Computed values

Calculations on Sr5Ga6O14 (P21/c) with DFT-r2SCAN yield a specific heat capacity at constant volume cV (T = 298 K) of 0.455 kJ/(kg K).